Computed values

We ran r2SCAN+rVV10 on NpLa2K3S6 (No. 12) and found that its average K Bader charge is 0.81 e, its average La Bader charge is 1.91 e, its average Np Bader charge is 1.90 e and its average S Bader charge is -1.36 e.
When CuNi2Mg2Sc5 (No. 127) is calculated with r²SCAN, the average Sc Bader charge is 1.30 e, the average Ni Bader charge is -2.78 e and the average Cu Bader charge is -2.17 e.
We ran r²SCAN on Co4RhAl5 (P4/mmm) and found that its average Co Bader charge is -1.99 e, its average Rh Bader charge is -2.14 e and its average Al Bader charge is 2.02 e.
When Cr2GaMnTe6 (No. 146) is calculated with r2SCAN+rVV10, the average Mn Bader charge is 0.93 e, the average Ga Bader charge is 0.70 e, the average Cr Bader charge is 0.99 e and the average Te Bader charge is -0.60 e.
When Pb3PuO6 (R-3) is calculated with r2SCAN+U, the average Pb Bader charge is 1.37 e, the average Pu Bader charge is 2.68 e and the average O Bader charge is -1.13 e.
We ran r2SCAN+U on Tl2SrNpF8 (Pmmm) and found that its average Tl Bader charge is 0.88 e, its average Sr Bader charge is 1.74 e, its average Np Bader charge is 2.83 e and its average F Bader charge is -0.79 e.
When C28H14Cl2N4 (No. 2) is calculated with r2SCAN+rVV10, the average C Bader charge is 0.16 e, the average H Bader charge is 0.09 e, the average N Bader charge is -1.33 e and the average Cl Bader charge is -0.19 e.
When RhCaGe3 (No. 65) is calculated with r²SCAN, the average Ca Bader charge is 1.42 e, the average Rh Bader charge is -0.94 e and the average Ge Bader charge is -0.16 e.